At the DFT-r2SCAN level, rhombohedral Bi3 In1 S6 in R3m shows a unit cell volume (hexagonal axes) of 788.7 Å³, a number of atoms in the cell of 30 and a volume per atom of 26.29 Å³.
At the revPBE level, monoclinic O4 Si1 Sn1 in C2 shows a unit-cell volume of 452.3 Å³, a number of formula units Z of 4 and a volume per atom of 18.84 Å³.
At the PET-OMat-S+D3(BJ) (machine-learned potential) level, Li2SiSe3 in Cc shows a volume of the conventional unit cell of 524.7 Å³ and a number of formula units Z of 4.
At the DFT-PBEsol level, tetragonal Ag2 Be1 Pb1 S4 in I-4 shows a conventional cell volume (16 atoms) of 340.0 Å³.
According to MACE-MPA-0 (machine-learned potential), triclinic Hf2 Nb3 S12 V3 in P1 has a cell volume V (20 atoms) of 405.7 Å³ and a volume per atom of 20.28 Å³.
According to PET-OMAD-S+D3(BJ) (machine-learned potential), monoclinic gallium monotelluride in C2/m has a cell volume (24 atoms) of 660.3 Å³ and a volume per atom of 27.51 Å³.
At the DFT-r2SCAN level, cubic Mn1 O6 Sr2 Ta1 in Fm-3m shows a volume of the unit cell (40 atoms) of 501.2 Å³.
According to DFT-PBE, A15 Ta3Au in Pm-3n has a cell volume V of 144.2 Å³ and a number of formula units Z of 2.
At the DFT-r2SCAN level, orthorhombic S1 Sc2 Se2 in Fddd shows a unit cell volume (80 atoms) of 1857 Å³.
According to DFT-r2SCAN, rhombohedral Ag1 Au1 Sn1 in R-3m has a cell volume V (hexagonal axes) of 391.9 Å³ and a number of atoms in the cell of 18.
According to DFT-PBEsol, rhombohedral Li2 Na2 Nb1 O12 Ta3 in R3 has a unit cell volume (hexagonal axes, 60 atoms) of 679.1 Å³.
At the r²SCAN+rVV10 level, monoclinic Ag1 Br6 Zr1 in C2/m shows a unit-cell volume of 476.2 Å³ and a number of atoms in the cell of 16.